## Zr3Ta2Al (Cmmm)
r2SCAN+rVV10 results
remark: doubtful: the cell and its end members may not have kept one structure
mixing enthalpy with respect to Cmmm Ta5Al and Cmmm Zr5Al: 105.5 meV atom⁻¹